According to r2SCAN+U, Ag$_5$V$_{12}$O$_{32}$ in Cm has a calculated band gap in the semiconducting spin channel of 1.65 eV.
According to r2SCAN+rVV10, K$_2$U$_2$PuTe$_6$ in C2/m has a calculated band gap in the semiconducting spin channel of 2.22 eV.
According to r2SCAN meta-GGA, Li4AgCu3F12 in Im-3 has a calculated band gap in the semiconducting spin channel of 2.01 eV.